crystal; symmetry; system; functional; acceptor ionization energy (-/0) [eV]; E_CBM - E(-/0) [eV]
GaAl3Sb4; P-43m, cubic; magnesium-on-gallium substitution; HSE06 hybrid DFT; 0.04; 1.08